First-principles data

| Formula | Symmetry | Functional | Remark | Formation energy [eV per atom] |
|---|---|---|---|---|
| KLaSiSe2S2 | P21 | DFT-PBEsol | - | -1.39 |
| ScSI | Pmmn, orthorhombic | LAK | - | -1.82 |
| LaYPd4Al2 | P-6m2 | hybrid DFT (HSE06) | doubtful: it includes the strain energy of another functional's geometry | -1.06 |
| intermetallic Sc₂Ru₃Sn | P-3m1, trigonal | r2SCAN-L | doubtful: it includes the strain energy of another functional's geometry | -0.53 |
| ZrNi₆P₄ (zirconium nickel phosphide) | P-6m2, hexagonal | DFT (r2SCAN) | - | -0.67 |
| VRuGe (vanadium ruthenium germanide) | P-3m1, trigonal | DFT (r2SCAN) | - | -0.35 |
| intermetallic ScZr₂Au | Immm, orthorhombic | DFT (r2SCAN) | - | -0.34 |
| Re₂LiO₂F₆ | C2, monoclinic | DFT (r2SCAN) | - | -2.33 |
| CuMgAuO₂ (copper magnesium gold oxide) | Cccm, orthorhombic | DFT (r2SCAN) | - | -1.20 |
| CsYBeSe₃ (cesium yttrium beryllium selenide) | Cmcm, orthorhombic | r2SCAN+rVV10 | - | -1.66 |
| WMoO₄ (tungsten molybdenum oxide) | R3m, rhombohedral | DFT (LDA) | - | -2.30 |
| intermetallic IrCo₂AgAl₄ | C2, monoclinic | DFT-PBEsol | - | -0.49 |
| CaCoRh₄P₂ (calcium cobalt rhodium phosphide) | Immm, orthorhombic | RPA@r2SCAN | doubtful: it includes the strain energy of another functional's geometry | -0.62 |
| Y6SnP2Se3 | C2/m | DFT (r2SCAN) | - | -1.83 |
| intermetallic NbCoAg | P6₃/mmc, hexagonal | DFT (r2SCAN) | - | 0.35 |
| TlGaO₃ (thallium gallium oxide) | P6₃/mmc, hexagonal | DFT (r2SCAN) | - | -1.39 |
| Al₂B₅ (aluminum boride) | C2/m, monoclinic | DFT (r2SCAN) | - | -0.04 |
| Cu2TeI3Br3 | P1 | r2SCAN+rVV10 | - | -0.48 |
| Ti₃SnO₈ (titanium tin oxide) | Immm, orthorhombic | DFT (r2SCAN) | - | -2.92 |
| CaYMg14 | P-6m2 | DFT (r2SCAN) | - | 0.01 |
| BaUZrS6 | P-31c | r2SCAN+rVV10 | - | -1.73 |
| intermetallic ZrCu₄Ga | F-43m, cubic | DFT (r2SCAN) | - | -0.15 |
| Ru₂P₂S | P2₁, monoclinic | r2SCAN+rVV10 | - | -0.69 |
| Li₃RhH₄ (lithium rhodium hydride) | Cmcm, orthorhombic | DFT (r2SCAN) | - | -0.47 |
| C₄H₁₁NO₂Te | Pmn2₁, orthorhombic | rVV10 | - | -0.25 |
| intermetallic La₂CoAg | Amm2, orthorhombic | DFT (r2SCAN) | - | -0.04 |
| CoBiTe (cobalt bismuth telluride) | Pmn2₁, orthorhombic | r2SCAN+rVV10 | - | -0.08 |
| Cd₃SnSe₄ (cadmium tin selenide) | I-42m, tetragonal | DFT (LDA) | doubtful: it includes the strain energy of another functional's geometry | -0.38 |
| CuNbO₃ (copper niobium oxide) | R3c, rhombohedral | r2SCAN+U | - | -2.22 |
| Rh₃AuGe₄ (rhodium gold germanide) | Pm, monoclinic | DFT (r2SCAN) | - | -0.43 |
| intermetallic ScHf₅Rh₆ | Cmmm, orthorhombic | DFT (r2SCAN) | - | -0.91 |
| intermetallic PtCo₃ | Pm-3m, cubic | DFT-PBEsol | - | -0.04 |